Ba3TiNb4O15 (P4bm) was studied in r2SCAN, where its mean Bader charge (Ba) equals 1.64 e, its mean Bader charge (Ti) equals 2.32 e, its mean Bader charge (Nb) equals 2.87 e and its mean Bader charge (O) equals -1.25 e.